Computed values

Q: What does SCAN give for CeIr₃ [R3̄m, no. 166]?
A: The volume of the unit cell (hexagonal axes, 36 atoms) is 614.9 Å³.

Task: estimate the r²SCAN result for InAlPSb [P3m1, no. 156].
Answer: volume of the unit cell (4 atoms) 109.1 Å³

Q: What does GGA-PBEsol give for In₄Al₂P₃As₃ [Pmm2, no. 25]?
A: The volume of the unit cell (12 atoms) is 299.0 Å³.

Q: What does PBE+U give for Li₂MnGaF₇ [Imma, no. 74]?
A: The volume of the unit cell is 561.9 Å³, the number of atoms in the cell is 44 and the volume per atom is 12.77 Å³.

Q: What does DFT-LDA give for NbW₃C₄ [Pm3̄m, no. 221]?
A: The volume of the unit cell is 82.41 Å³ and the number of formula units Z is 1.

Q: What does r2SCAN+rVV10 give for Co₅Si [P2/m, no. 10]?
A: The volume of the unit cell (6 atoms) is 64.43 Å³.

Q: What does GGA-PBEsol give for LiGdS₂ [R3̄m, no. 166]?
A: The volume of the unit cell (hexagonal axes, Z = 3) is 240.2 Å³ and the volume per atom is 20.02 Å³.

Q: What does LAK give for HfZr₂TaSi₄ [Pmm2, no. 25]?
A: The volume of the unit cell (Z = 1) is 143.0 Å³.

Task: estimate the r2SCAN+rVV10 result for LiMgVO₄ [Cmcm, no. 63].
Answer: volume of the unit cell (28 atoms) 296.5 Å³

Task: estimate the HSE result for HfZr₃P₂ [I4mm, no. 107].
Answer: volume of the unit cell (12 atoms) 217.7 Å³

Task: estimate the PET-OMAD-S (machine-learned potential) result for Zr₂Ta₂AgAu [P4mm, no. 99].
Answer: volume of the unit cell (Z = 1) 111.8 Å³

Task: estimate the r2SCAN+rVV10 result for BiRuTaO7 [P63mc].
Answer: volume of the unit cell 280.0 Å³, number of atoms in the cell 20 and volume per atom 14.00 Å³

Q: What does PBE+U give for SrNi3Cr4O12 [Im-3]?
A: The volume of the unit cell (40 atoms) is 406.0 Å³.

Q: What does r²SCAN give for Ga2Al2Hf3Sn2O16 [C2/m]?
A: The volume of the unit cell is 590.5 Å³ and the number of atoms in the cell is 50.

Task: estimate the PBE+D3(BJ) result for Mo₂S₃Se [Cm, no. 8].
Answer: volume of the unit cell 213.4 Å³ and number of formula units Z 2

Task: estimate the r²SCAN result for Ta₃PTe₃ [P6₃/m, no. 176].
Answer: volume of the unit cell (14 atoms) 324.5 Å³ and volume per atom 23.18 Å³